When F8Hg2Sr (I-4) is calculated with HSE06, the calculated band gap is 2.26 eV. When MnAsS (Pmn21) is calculated with r²SCAN, the calculated band gap is 0.00 eV. We ran HSEsol on the (010) surface plane of ordered AlAs0.6Sb0.4 (Cm) (4.2 Å thin film) and found that its calculated band gap is 2.31 eV. We ran r²SCAN on Nb12MoIn3 (Pmmm) and found that its calculated band gap is 0.00 eV. When Zn6As3Br2Cl (Pbam) is calculated with HSE06, the calculated band gap is 2.47 eV. We ran HSE06 on Ba3O9OsTm2 (P-3m1) (remark: 4f levels left out) and found that its calculated band gap is 0.88 eV. We ran HSE06 on Bi2Li8Po (Immm) and found that its calculated band gap is 1.12 eV. When α-BiFeO3 (-1.5% axial strain along [0001] at fixed cross-section) is calculated with HSE06, the calculated band gap is 3.45 eV. We ran HSE06 on Al3Ru4W (I4/mmm) and found that its calculated band gap is 0.00 eV. When MnAs2Se4 (C2/m) is calculated with HSE06, the calculated band gap is 1.22 eV. We ran HSE06 on Cu6ZnFe2Sn3S12 (I-4) and found that its calculated band gap is 1.39 eV. When NY (P6_3/mmc) is calculated with M06-2X, the calculated band gap is 4.35 eV. Experiment gives NY (Fm-3m) a band gap of 1.5 eV. When CaBi (P63/mmc) is calculated with r²SCAN, the calculated band gap is 0.00 eV. We ran HSE06 on Al3Pd2Pt (P4/mmm) and found that its calculated band gap is 0.00 eV. When a configurationally random alloy of PdS0.5Se1.5 (Pbca) is calculated with HSE06, the calculated band gap is 0.74 eV. We ran HSE06 on AuInPdZr (F-43m) (+2% equibiaxial strain in (111), other strain components zero) and found that its calculated band gap is 0.00 eV.